DFT results

Compound, Symmetry, Case, Method, Result
BaGeV2O8, P-3m1, -, r²SCAN, Voigt–Reuss–Hill shear modulus 39.05 GPa; Young's modulus E in the Hill approximation 101.6 GPa; elastic stiffness constant C11 173.2 GPa; elastic stiffness constant C12 89.56 GPa; elastic stiffness constant C13 43.04 GPa
NaAgGaCl5, C2/c, -, r2SCAN + SOC, spin splitting ΔE_VB 0.00 meV; valence-band spin-splitting coefficient α 0.00 eV Å; spin-orbit-induced spin splitting in the conduction band 0.00 meV; spin-splitting parameter α of the conduction band 0.00 eV Å
Co3AsP, P2_1/m, -, r2SCAN+rVV10, heat of formation -0.2 eV atom⁻¹
MgZn5Ga6, P2/m, -, r²SCAN, ω_p 9.78 eV; RMS Fermi velocity 13.7 ×10⁵ m/s; figure of merit ρ_0λ 7.46 ×10⁻¹⁶ Ω m²; smallest intraband plasma frequency 9.25 eV; largest intraband plasma frequency 10.28 eV; best-axis ρλ 6.83 ×10⁻¹⁶ Ω m²
Y3Zn2, P4/mbm, -, r²SCAN, "ħω_p (intraband, unscreened) 2.28 eV; minimum unscreened plasma energy over polarizations 1.66 eV; lowest plasmon energy ħω_pl 6.52 eV; −ε_1/ε_2 at 633 nm 0.71; total solar absorptance of an opaque surface 39 %; visible light transmittance of a 10 nm film 43 %"
dizinc stannate, Cmmm, 119Sn Mössbauer resonance, r²SCAN, "δ_IS (Sn, rel. to CaSnO3 or SnO2) 0.25 mm/s; quadrupole splitting (QS) at the Sn site 1.36 mm/s; electric field gradient V_zz at Sn -16.1 ×10²¹ V/m²; Sn-site field-gradient asymmetry parameter 0.35"
WPd3Pt12, P4/mmm, -, r²SCAN, DOS at E_F 1.27 per eV per atom
Rb2MnSnSe4, Fddd, -, r2SCAN+rVV10, heat of formation -1.0 eV atom⁻¹